Computed values

| formula | space group | theory | result |
|---|---|---|---|
| NdTe$_2$Se | Cmcm | rev-vdW-DF2 | volume of the conventional unit cell (Z = 4) 463.5 Å³ |
| Ta$_3$Si$_5$C$_8$ | P3m1 | GGA-PBEsol | volume of the conventional unit cell 187.7 Å³; number of atoms in the cell 16 |